| Formula | Symmetry | Method | Result |
|---|---|---|---|
| Nb3Ir | Pm-3n | PBE | cell volume V (Z = 2) 137.2 Å³ |
| ReB2-type WB$_{2}$ | - | r2SCAN | volume of the conventional unit cell (6 atoms) 57.18 Å³ |
| monoclinic Cs$_{2}$BrClF$_{4}$ | #10 | r2SCAN | unit cell volume (8 atoms) 217.1 Å³; volume per atom 27.13 Å³ |
| monoclinic P$_{4}$SeTe$_{5}$ | #12 | PBEsol | volume of the unit cell 484.4 Å³; number of formula units Z 2 |
| rhombohedral AlZnSr$_{2}$ | #160 | r2SCAN | unit cell volume (hexagonal axes, 12 atoms) 429.5 Å³ |
| trigonal VSeTe | #156 | r²SCAN+rVV10 | cell volume (3 atoms) 70.10 Å³; volume per atom 23.37 Å³ |
| rhombohedral In$_{3}$Rh$_{4}$Sc | #166 | PET-OMat-S (machine-learned potential) | conventional cell volume (hexagonal axes) 404.2 Å³; number of atoms in the cell 24 |
| TlSe-type TlS | - | r²SCAN+rVV10 | conventional cell volume (Z = 8) 412.8 Å³; volume per atom 25.80 Å³ |
| rock-salt MgSe | - | PBE | unit cell volume 166.7 Å³; number of formula units Z 4 |
| zinc-blende HfN | - | r2SCAN | conventional cell volume (Z = 4) 116.3 Å³; volume per atom 14.54 Å³ |
| triclinic FeLaCaSbO$_{6}$ | #1 | r²SCAN+U | volume of the unit cell (20 atoms) 253.2 Å³; volume per atom 12.66 Å³ |
| SrNi5Ge3 | Cmcm | r2SCAN | unit-cell volume (Z = 4) 538.6 Å³ |
| monoclinic Cu$_{2}$LaO$_{4}$ | #15 | r²SCAN+U | volume of the conventional unit cell 337.7 Å³; number of formula units Z 4 |
| monoclinic AlMn$_{2}$Nb$_{2}$ | #12 | PBEsol | unit cell volume 699.0 Å³; number of atoms in the cell 50 |
| C54 TiSi$_{2}$ | - | PET-MAD-S 1.6 (machine-learned potential) | cell volume V 332.5 Å³; number of formula units Z 8; volume per atom 13.85 Å³ |
| hexagonal HgAu | #194 | r2SCAN | cell volume V (Z = 2) 92.42 Å³; volume per atom 23.10 Å³ |
| tetragonal TaAlSr$_{2}$O$_{6}$ | #87 | PBE | volume of the unit cell 242.2 Å³; number of formula units Z 2 |
| In4GaPAs4 | Cm | r2SCAN | unit cell volume 534.0 Å³; number of formula units Z 2 |
| tetragonal Al$_{2}$ZnSe$_{4}$ | #111 | PBEsol | volume of the unit cell 163.7 Å³; number of atoms in the cell 7 |
| hexagonal NbC | #187 | PBE+rVV10L | unit-cell volume (2 atoms) 23.10 Å³ |
| monoclinic VTiB$_{2}$ | #6 | MACE-MPA-0 (machine-learned potential) | unit cell volume 39.15 Å³; number of formula units Z 1 |
| cubic V$_{2}$LiO$_{4}$ | #227 | PET-OMat-S (machine-learned potential) | volume of the unit cell (Z = 8) 597.1 Å³ |
| tetragonal MoV$_{4}$C$_{5}$ | #87 | r2SCAN | volume of the conventional unit cell 184.4 Å³; number of atoms in the cell 20 |
| hexagonal LaI$_{3}$ | #176 | revPBE+D3 | cell volume 314.3 Å³; number of formula units Z 2 |
| tetragonal AuPd$_{2}$Ca$_{3}$ | #123 | PET-MAD-S 1.6 (machine-learned potential) | volume of the conventional unit cell (6 atoms) 133.0 Å³; volume per atom 22.17 Å³ |
| Cu12Sb4S13 | I-43m | RPBE | unit cell volume 1172 Å³; number of atoms in the cell 58; volume per atom 20.21 Å³ |
| D022 Al$_{3}$Zr | #139 | HSEsol | volume of the unit cell (8 atoms) 137.4 Å³ |
| monoclinic Y$_{3}$GdS$_{6}$ | #11 | r2SCAN | cell volume 468.0 Å³; number of atoms in the cell 20 |
| triclinic Fe$_{6}$SrSb | #2 | r2SCAN | unit cell volume (Z = 8) 1141 Å³; volume per atom 17.83 Å³ |
| orthorhombic BaCsCl$_{3}$ | #63 | PBE | cell volume V (20 atoms) 794.0 Å³ |
| delafossite LaCuO2 | R-3m | BLYP | volume of the unit cell (hexagonal axes) 228.5 Å³; number of atoms in the cell 12; volume per atom 19.04 Å³ |
| monoclinic IrNi$_{3}$Ge$_{4}$ | #6 | r2SCAN | unit cell volume (8 atoms) 111.4 Å³ |